| compound | space group | theory | remark | result |
|---|---|---|---|---|
| scandium orthotantalate (ScTaO$_4$) | I$\bar{4}$m2 | AM05 | - | cell volume V 157.8 Å³; number of atoms in the cell 12 |
| fluorite calcium difluoride | - | r2SCAN+rVV10 | - | cell volume V (Z = 4) 159.0 Å³ |
| strontium fluorotitanate (SrTiF$_6$) | R$\bar{3}$ | mBEEF | - | unit cell volume (hexagonal axes) 475.2 Å³; number of formula units Z 3 |
| alpha-moly disilicide | - | DFT (PBE) | - | conventional cell volume (6 atoms) 81.37 Å³ |
| beta-quartz silicon dioxide | - | r2SCAN meta-GGA | - | unit cell volume (9 atoms) 122.8 Å³ |
| SrP3 | C2/m | r2SCAN meta-GGA | - | unit cell volume (Z = 4) 356.5 Å³; volume per atom 22.28 Å³ |
| Sn2SeTe | R-3m | r2SCAN+rVV10 | - | cell volume V (hexagonal axes) 349.8 Å³; number of atoms in the cell 12 |
| manganese cobalt aluminum germanide (Mn$_2$Co$_4$AlGe) | R$\bar{3}$m | PET-OMat-S (machine-learned potential) | - | cell volume V (hexagonal axes) 279.5 Å³; number of formula units Z 3; volume per atom 11.65 Å³ |
| GaBP$_2$ | P$\bar{4}$m2 | DFT (PBEsol) | - | cell volume (4 atoms) 62.10 Å³; volume per atom 15.52 Å³ |
| lanthanum yttrium vanadium oxide (LaYV$_2$O$_8$) | I$\bar{4}$ | optB86b-vdW | - | unit cell volume 302.8 Å³; number of formula units Z 2; volume per atom 12.62 Å³ |
| Mo-Ir-Ni-Zn compound MoIrNiZn | I$\bar{4}$m2 | DFT-LDA | - | unit cell volume (8 atoms) 103.5 Å³ |
| Pb$_5$C$_2$Ge$_3$ | Cm | r2SCAN meta-GGA | - | volume of the unit cell 521.4 Å³; number of atoms in the cell 20 |
| In-Fe-Ru-Ga compound In$_2$FeRuGa$_2$ | Amm2 | PET-OMat-S (machine-learned potential) | - | cell volume V (12 atoms) 205.7 Å³ |
| CN | Pnnm | DFT-LDA | - | unit cell volume (8 atoms) 48.27 Å³ |
| PtPb | P63/mmc | r2SCAN+SOC | - | volume of the unit cell (Z = 2) 88.41 Å³ |
| delafossite CuRhO2 | R-3m | r2SCAN+U | - | unit cell volume (hexagonal axes, Z = 3) 140.9 Å³ |
| tungsten molybdenum silicide (W$_2$MoSi$_6$) | C222 | PET-MAD-S 1.6 (machine-learned potential) | - | unit cell volume 238.8 Å³; number of formula units Z 2; volume per atom 13.26 Å³ |
| strontium sodium nitride (SrNaN) | Cmcm | optB88-vdW | - | unit-cell volume (Z = 4) 218.7 Å³ |
| calcium zinc silicide (Ca$_3$Zn$_2$Si$_4$) | P$\bar{6}$2m | r2SCAN meta-GGA | - | conventional cell volume (Z = 1) 188.5 Å³ |
| cesium molybdenum arsenide (Cs$_2$Mo$_3$As$_3$) | P$\bar{6}$m2 | r2SCAN+rVV10 | - | unit cell volume 444.5 Å³; number of atoms in the cell 16 |
| double perovskite Cs$_2$CuBiCl$_6$ | Fm$\bar{3}$m | MACE-MPA-0 (machine-learned potential) | doubtful: it relaxed to a cell whose proportions differ from the given one's by over 8% | conventional cell volume 1298 Å³; number of atoms in the cell 40; volume per atom 32.45 Å³ |
| lanthanum oxide iodide (LaOI) | P4/nmm | PBE+D3(BJ) | - | unit cell volume 153.9 Å³; number of atoms in the cell 6 |
| Si$_7$B$_6$O$_{23}$ | Ima2 | r2SCAN meta-GGA | - | cell volume V (Z = 4) 3447 Å³ |
| Y$_2$SiAlC | P4/mmm | HSE06 hybrid DFT | - | cell volume V (5 atoms) 93.96 Å³; volume per atom 18.79 Å³ |